Computed values

Compound; Symmetry; Method; Result
Sc₃InN₄; R3̄m; MACE-MPA-0 (machine-learned potential); "unit cell volume (hexagonal axes) 568.8 Å³; number of formula units Z 6"
LiHfRhPb; F4̄3m; DFT (r2SCAN); "unit cell volume 272.8 Å³; number of formula units Z 4"
TaPt2B; P4/nmm; DFT (r2SCAN); "unit cell volume (Z = 2) 110.1 Å³; volume per atom 13.76 Å³"
NaTl-type LiZn; Fd-3m; PW91; "unit cell volume 234.0 Å³; number of formula units Z 8; volume per atom 14.63 Å³"
TiMo₃CN₃; P3m1; vdW-DF-cx; "unit cell volume 79.45 Å³; number of formula units Z 1; volume per atom 9.931 Å³"
B1 ScS; -; WC; "unit cell volume 137.6 Å³; number of atoms in the cell 8"
LiS8; Cm; DFT-PBEsol; unit cell volume (18 atoms) 374.3 Å³
MgGeN₂; Pmc2₁; r2SCAN+rVV10; "unit cell volume (8 atoms) 93.04 Å³; volume per atom 11.63 Å³"
Zn₂SeS; Pmn2₁; Stillinger-Weber (force field); "unit cell volume 171.3 Å³; number of formula units Z 2"
AlGaNAs; Pmm2; DFT-PBEsol; "unit cell volume 64.14 Å³; number of atoms in the cell 4"
VWSi₄; C2/m; DFT (r2SCAN); "unit cell volume 156.1 Å³; number of formula units Z 2"
ZrSiTe; I4/mmm; DFT (r2SCAN); "unit cell volume 309.5 Å³; number of formula units Z 4; volume per atom 25.79 Å³"